Simulation summary

r²SCAN shifted to the HSE06 gap gives MgO6Pb2Te [Fm-3m] an E_onset (direct absorption, α = 10/μm) of 5.01 eV, a linear absorption coefficient (direct transitions, 589 nm) of 0.00 per μm and a maximum theoretical PV efficiency for a 0.5-micrometer-thick absorber (direct absorption only) of 0.0 %.
r²SCAN shifted to the HSE06 gap predicts that ZrOS [P213] has an E_onset (direct absorption, α = 10/μm) of 4.28 eV, a linear absorption coefficient (direct transitions, 589 nm) of 0.00 per μm and a maximum theoretical PV efficiency for a 0.5-micrometer-thick absorber (direct absorption only) of 0.0 %.